Formula & Symmetry & Method & Result \\
\hline
La$_{3}$CoPt & P2$_{1}$/c, #14 & r2SCAN & mean net atomic charge of La from Bader analysis 1.05 e; mean net atomic charge of Co from Bader analysis -1.14 e; mean net atomic charge of Pt from Bader analysis -2.01 e \\
Ce$_{9}$Ni$_{26}$P$_{12}$ & P-6m2, #187 & r2SCAN & mean net atomic charge of Ce from Bader analysis 1.51 e; mean net atomic charge of Ni from Bader analysis -0.16 e; mean net atomic charge of P from Bader analysis -0.79 e \\
Ba4AgAl & P4/mmm & r2SCAN+rVV10 & mean net atomic charge of Ba from Bader analysis 0.77 e; mean net atomic charge of Ag from Bader analysis -1.54 e; mean net atomic charge of Al from Bader analysis -1.54 e \\
Ru$_{4}$InSb$_{12}$ & Im-3, #204 & r2SCAN & mean net atomic charge of Ru from Bader analysis -0.49 e; mean net atomic charge of In from Bader analysis 0.53 e; mean net atomic charge of Sb from Bader analysis 0.12 e \\
Mg$_{4}$IrPt$_{2}$ & R-3m, #166 & r2SCAN & mean net atomic charge of Mg from Bader analysis 1.58 e; mean net atomic charge of Ir from Bader analysis -1.60 e; mean net atomic charge of Pt from Bader analysis -2.37 e \\
ordered Ta$_{0.5}$Nb$_{0.5}$Mo & P4/mmm, #123 & r2SCAN & mean net atomic charge of Ta from Bader analysis 0.55 e; mean net atomic charge of Nb from Bader analysis 0.58 e; mean net atomic charge of Mo from Bader analysis -0.57 e \\
Ba$_{2}$Au$_{3}$Sn$_{4}$Ge & P-4m2, #115 & r2SCAN & mean net atomic charge of Ba from Bader analysis 1.31 e; mean net atomic charge of Au from Bader analysis -1.04 e; mean net atomic charge of Sn from Bader analysis 0.24 e; mean net atomic charge of Ge from Bader analysis -0.44 e \\
KCrSnSe$_{4}$ & Pm, #6 & r2SCAN+rVV10 & mean net atomic charge of K from Bader analysis 0.82 e; mean net atomic charge of Cr from Bader analysis 1.28 e; mean net atomic charge of Sn from Bader analysis 1.40 e; mean net atomic charge of Se from Bader analysis -0.88 e \\
langbeinite K$_{2}$Ni$_{2}$(SO$_{4}$)$_{3}$ & - & r2SCAN+U & mean net atomic charge of K from Bader analysis 0.90 e; mean net atomic charge of Ni from Bader analysis 1.50 e; mean net atomic charge of S from Bader analysis 4.10 e; mean net atomic charge of O from Bader analysis -1.42 e \\
Cr$_{2}$CoPt$_{9}$ & P4/mmm, #123 & r2SCAN & mean net atomic charge of Cr from Bader analysis 1.19 e; mean net atomic charge of Co from Bader analysis 0.78 e; mean net atomic charge of Pt from Bader analysis -0.35 e \\
Ca4Au3Ge & I4/mmm & r2SCAN & mean net atomic charge of Ca from Bader analysis 1.38 e; mean net atomic charge of Au from Bader analysis -1.32 e; mean net atomic charge of Ge from Bader analysis -1.57 e \\
Cs2PaU2S6 & C2/m & r2SCAN+rVV10 & mean net atomic charge of Cs from Bader analysis 0.81 e; mean net atomic charge of Pa from Bader analysis 2.16 e; mean net atomic charge of U from Bader analysis 1.95 e; mean net atomic charge of S from Bader analysis -1.28 e \\
Ti$_{2}$CoGe$_{2}$ & C2/m, #12 & r2SCAN & mean net atomic charge of Ti from Bader analysis 1.35 e; mean net atomic charge of Co from Bader analysis -0.86 e; mean net atomic charge of Ge from Bader analysis -0.92 e \\
Ba8Ga10O5(BO3)12 & P-1 & r2SCAN & mean net atomic charge of Ba from Bader analysis 1.67 e; mean net atomic charge of Ga from Bader analysis 1.97 e; mean net atomic charge of B from Bader analysis 2.41 e; mean net atomic charge of O from Bader analysis -1.51 e \\
MnCr$_{2}$VO$_{6}$ & P1, #1 & r2SCAN+U & mean net atomic charge of Mn from Bader analysis 1.59 e; mean net atomic charge of Cr from Bader analysis 1.87 e; mean net atomic charge of V from Bader analysis 2.17 e; mean net atomic charge of O from Bader analysis -1.25 e \\
K$_{3}$Bi$_{2}$ScTe$_{6}$ & C2/m, #12 & r2SCAN+rVV10 & mean net atomic charge of K from Bader analysis 0.79 e; mean net atomic charge of Bi from Bader analysis 0.90 e; mean net atomic charge of Sc from Bader analysis 1.73 e; mean net atomic charge of Te from Bader analysis -0.98 e \\
SrCaCu & Immm & r2SCAN & mean net atomic charge of Sr from Bader analysis 1.08 e; mean net atomic charge of Ca from Bader analysis 0.67 e; mean net atomic charge of Cu from Bader analysis -1.75 e \\
CsRb$_{2}$BiBr$_{6}$ & P2$_{1}$/c, #14 & r2SCAN+rVV10 & mean net atomic charge of Cs from Bader analysis 0.84 e; mean net atomic charge of Rb from Bader analysis 0.86 e; mean net atomic charge of Bi from Bader analysis 1.55 e; mean net atomic charge of Br from Bader analysis -0.68 e \\
BaSr$_{5}$Po$_{6}$ & C2/m, #12 & r2SCAN+rVV10 & mean net atomic charge of Ba from Bader analysis 1.36 e; mean net atomic charge of Sr from Bader analysis 1.46 e; mean net atomic charge of Po from Bader analysis -1.45 e \\
Sr$_{6}$Ga$_{3}$O & Cmc2$_{1}$, #36 & r2SCAN & mean net atomic charge of Sr from Bader analysis 1.25 e; mean net atomic charge of Ga from Bader analysis -1.98 e; mean net atomic charge of O from Bader analysis -1.57 e \\
FeZr6Cl15 & Im-3m & r2SCAN+rVV10 & mean net atomic charge of Fe from Bader analysis -2.05 e; mean net atomic charge of Zr from Bader analysis 2.02 e; mean net atomic charge of Cl from Bader analysis -0.67 e \\
Ag2RuF6 & P42/mnm & r2SCAN & mean net atomic charge of Ag from Bader analysis 0.85 e; mean net atomic charge of Ru from Bader analysis 2.18 e; mean net atomic charge of F from Bader analysis -0.65 e \\
Ag$_{7}$In$_{4}$Ga & C2/m, #12 & r2SCAN & mean net atomic charge of Ag from Bader analysis -0.21 e; mean net atomic charge of In from Bader analysis 0.33 e; mean net atomic charge of Ga from Bader analysis 0.16 e \\
Gd$_{2}$GeCl$_{2}$ & P-3m1, #164 & r2SCAN+rVV10 & mean net atomic charge of Gd from Bader analysis 1.74 e; mean net atomic charge of Ge from Bader analysis -1.91 e; mean net atomic charge of Cl from Bader analysis -0.78 e \\
SrWF$_{6}$ & P-1, #2 & r2SCAN+U & mean net atomic charge of Sr from Bader analysis 1.77 e; mean net atomic charge of W from Bader analysis 2.75 e; mean net atomic charge of F from Bader analysis -0.75 e \\
Y$_{3}$Cu$_{2}$Ag & P4/mmm, #123 & r2SCAN & mean net atomic charge of Y from Bader analysis 1.53 e; mean net atomic charge of Cu from Bader analysis -1.55 e; mean net atomic charge of Ag from Bader analysis -1.49 e \\
CuAu7Ga2Sb2 & I4/mmm & r2SCAN & mean net atomic charge of Cu from Bader analysis 0.40 e; mean net atomic charge of Au from Bader analysis -0.41 e; mean net atomic charge of Ga from Bader analysis 0.69 e; mean net atomic charge of Sb from Bader analysis 0.54 e \\
Ca$_{3}$CoAl$_{4}$O$_{10}$ & Pca2$_{1}$, #29 & r2SCAN+U & mean net atomic charge of Ca from Bader analysis 1.62 e; mean net atomic charge of Co from Bader analysis 1.29 e; mean net atomic charge of Al from Bader analysis 2.56 e; mean net atomic charge of O from Bader analysis -1.64 e \\
2H-CuAlO$_{2}$ & - & r2SCAN & mean net atomic charge of Cu from Bader analysis 0.57 e; mean net atomic charge of Al from Bader analysis 2.59 e; mean net atomic charge of O from Bader analysis -1.58 e \\
ZrRuZn$_{11}$ & C2/m, #12 & r2SCAN & mean net atomic charge of Zr from Bader analysis 1.51 e; mean net atomic charge of Ru from Bader analysis -0.86 e; mean net atomic charge of Zn from Bader analysis -0.06 e \\
Mg$_{3}$Al$_{13}$ & Amm2, #38 & r2SCAN & mean net atomic charge of Mg from Bader analysis 1.53 e; mean net atomic charge of Al from Bader analysis -0.35 e \\
Y3Au2Zn & P4/mmm & r2SCAN & mean net atomic charge of Y from Bader analysis 1.65 e; mean net atomic charge of Au from Bader analysis -1.79 e; mean net atomic charge of Zn from Bader analysis -1.38 e \\